r2SCAN+rVV10 predicts that monoclinic GeSeS in P2$_1$/c, No. 14 has a phonon contribution to the entropy (T = 50 K) of 15.3 J/(mol K), a phonon contribution to the entropy (T = 100 K) of 37.8 J/(mol K), a phonon contribution to the entropy (T = 200 K) of 73.8 J/(mol K), a phonon contribution to the entropy (T = 298 K) of 99.6 J/(mol K), a phonon contribution to the entropy (T = 600 K) of 149.4 J/(mol K) and a phonon contribution to the entropy (T = 1000 K) of 186.9 J/(mol K). DFT (r2SCAN) gives hexagonal Sn$_2$Al$_3$CoLa$_3$ in P$\bar{6}$2m, No. 189 an energy above the convex hull of 121 meV/atom, an E$_{coh}$ of 4.35 eV atom⁻¹, a N(E$_F$) of 0.41 per eV per atom, a bare linear specific-heat coefficient γ$_b$ of 8.73 mJ/(mol K²), a crystallographic density D$_x$ of 5.96 g/cc and a DFT+SOC formation energy of -0.594 eV atom⁻¹. r2SCAN+rVV10 predicts that triclinic IrAuF$_6$ in P$\bar{1}$, No. 2 has a phonon contribution to the entropy (T = 50 K) of 31.2 J/(mol K), a phonon contribution to the entropy (T = 100 K) of 77.6 J/(mol K), a phonon contribution to the entropy (T = 200 K) of 157.6 J/(mol K), a phonon contribution to the entropy (T = 298 K) of 219.2 J/(mol K), a phonon contribution to the entropy (T = 600 K) of 344.8 J/(mol K) and a phonon contribution to the entropy (T = 1000 K) of 443.2 J/(mol K). DFT (r2SCAN) predicts that AuAl has a reaction volume change ΔV/V$_0$ (elements → compound) of 2.63 %, a Δ$_f$H of -78.0 kJ/mol and a ΔE vs. competing phases of -0.76 kJ/mol. DFT (r2SCAN) predicts that cubic InZnRh$_2$ in Fm$\bar{3}$m, No. 225 has an energy above the convex hull of 0.0 meV/atom, an E$_{coh}$ of 4.20 eV atom⁻¹, a N(E$_F$) of 0.32 per eV per atom, a bare linear specific-heat coefficient γ$_b$ of 3.00 mJ/(mol K²) and a crystallographic density D$_x$ of 10.76 g/cc. PBEsol+DMFT predicts that trigonal VTiZrN$_3$ in P3m1, No. 156 (-1.5% biaxial strain in the (11-20) plane) has an electronic specific heat coefficient C$_{el}$/T of 19.908 mJ/(mol K²). DFT (r2SCAN) predicts that orthorhombic Rh$_5$Sc$_3$ in Cmmm, No. 65 has an energy above the convex hull of 43 meV/atom, an E$_{coh}$ of 5.73 eV atom⁻¹, a N(E$_F$) of 0.75 per eV per atom, a bare linear specific-heat coefficient γ$_b$ of 14.08 mJ/(mol K²) and a crystallographic density D$_x$ of 8.61 g/cc. PBEsol+DMFT predicts that tetragonal Pt$_3$Co in I4/mmm, No. 139 has an electronic specific heat coefficient C$_{el}$/T of 55.44 mJ/(mol K²).